| formula | space group | method | result |
|---|---|---|---|
| YPtSb | F$\bar{4}$3m | DFT (r2SCAN) | unit cell volume (12 atoms) 285.6 Å³; volume per atom 23.80 Å³ |
| AlN | P$\bar{6}$m2 | DFT-LDA | unit cell volume (4 atoms) 44.80 Å³ |
| CuAu$_{2}$Sn$_{4}$ | C2/m | DFT (r2SCAN) | unit cell volume 315.4 Å³; number of formula units Z 2 |
| Ti$_{2}$CuAl | Pmmm | SevenNet-l3i5 (machine-learned potential) | cell volume 60.53 Å³; number of atoms in the cell 4 |
| PbHgSSe | P3m1 | DFT-LDA | cell volume (4 atoms) 125.7 Å³ |
| Ba2CuTe3 | Pnma | DFT (r2SCAN) | cell volume (Z = 4) 847.0 Å³ |
| InAl3AsSb3 | R3m | hybrid DFT (HSE06) | unit cell volume (hexagonal axes, 24 atoms) 696.5 Å³ |
| In$_{2}$GaN$_{3}$ | P3m1 | DFT (PBEsol) | unit cell volume 84.72 Å³; number of formula units Z 1 |